intermetallic Ti2Os in P-3m1, No. 164 was studied in HSE06, where its bulk modulus B equals 216 GPa. intermetallic CsIr4Ga3 in P4/mmm, No. 123 was studied in r2SCAN+rVV10, where its formation enthalpy equals 0.09 eV atom⁻¹.